| formula | space group | method | ΔE_f [eV/atom] |
|---|---|---|---|
| Y3PdGa12 | #123 | r²SCAN | -0.44 |
| Co4SSe2Te | C222 | r²SCAN | -0.09 |